MgCuZn in Imma by SevenNet-0 (machine-learned potential) → unit cell volume (Z = 4) 184.2 Å³
Zn2SnGeP4 in I-4 by PET-OMat-S+D3(BJ) (machine-learned potential) → cell volume 336.4 Å³, number of atoms in the cell 16
Cs16Ag8Bi7AuCl48 in I4/mmm by r2SCAN → unit-cell volume (160 atoms) 5003 Å³
Hf2NbMn8Al in P3m1 by r2SCAN → unit-cell volume 179.2 Å³, number of atoms in the cell 12
L10 MnGa in P4/mmm by LDA → unit-cell volume (2 atoms) 24.48 Å³, volume per atom 12.24 Å³
Sn3S2Se4 in Cm by LDA → unit cell volume 425.2 Å³, number of formula units Z 2
Li2LaGdNb20O32 in P1 by r2SCAN → cell volume (Z = 1) 729.1 Å³, volume per atom 13.02 Å³
K2ThSb2O6 in P-3m1 by r2SCAN+rVV10 → volume of the unit cell 231.4 Å³, number of atoms in the cell 11
Cu4Ga2O7 in P63/mmc by PBEsol → unit cell volume (26 atoms) 282.7 Å³
BaLa2ZnO5 in I4/mcm by r2SCAN → unit-cell volume (Z = 4) 552.4 Å³
Sc2AuAl3 in Pmm2 by GAM → volume of the unit cell 108.2 Å³, number of atoms in the cell 6
RuNiCu in I4mm by rev-vdW-DF2 → unit-cell volume (6 atoms) 72.62 Å³, volume per atom 12.10 Å³
AlB2N2P in P3m1 by BLYP → cell volume 59.10 Å³, number of formula units Z 1, volume per atom 9.849 Å³
Sr4Al6O12Te sodalite by r2SCAN → cell volume V (46 atoms) 828.9 Å³
kesterite-type Cu2ZnGeTe4 by PBEsol → conventional cell volume 425.1 Å³, number of formula units Z 2
CaSb2F12 in P-1 by HSE06+D3 → volume of the conventional unit cell 232.4 Å³, number of formula units Z 1, volume per atom 15.50 Å³
HfWB2 in Amm2 by optB88-vdW → conventional cell volume (8 atoms) 92.06 Å³, volume per atom 11.51 Å³
Hg3Cd8NbSe12 in P1 by r2SCAN+rVV10 → unit cell volume (Z = 1) 691.0 Å³
Fe2Ni7 in P-62m by EAM (force field) → volume of the conventional unit cell 98.54 Å³, number of formula units Z 1
V4SnC2Sb in P-6m2 by r2SCAN → unit-cell volume 108.6 Å³, number of formula units Z 1
Fe6Be2N in Fm-3m by r2SCAN → conventional cell volume (Z = 4) 379.4 Å³
FeMn3 in Pmmm by WC (remark: doubtful) → unit cell volume (Z = 1) 41.33 Å³
CsCu6O8 in P42/nmc by r2SCAN → cell volume 637.2 Å³, number of atoms in the cell 30
CuCoAuSe3 in Pm by r2SCAN+rVV10 → unit cell volume (Z = 10) 1036 Å³
TiRh2Al3 in P4/mmm by HSE06 → volume of the unit cell (6 atoms) 84.46 Å³
V5Ge3B in P63/mcm by r2SCAN → unit cell volume 229.0 Å³, number of atoms in the cell 18
V8N in Fm-3m by r2SCAN → unit cell volume 458.7 Å³, number of formula units Z 4, volume per atom 12.74 Å³
Mn2FePt9 in P4/mmm by SevenNet-0 (machine-learned potential) → unit cell volume 180.6 Å³, number of formula units Z 1
CuInS2 in R-3m by r2SCAN → volume of the unit cell (hexagonal axes, 12 atoms) 212.1 Å³
NiAlGe in F-43m by r2SCAN+rVV10 → volume of the conventional unit cell (12 atoms) 173.5 Å³, volume per atom 14.46 Å³
K3RbAu2P2 in Pm by LDA → unit cell volume 212.5 Å³, number of atoms in the cell 8
YScTe4 in C2/c by PBEsol → cell volume V (24 atoms) 662.1 Å³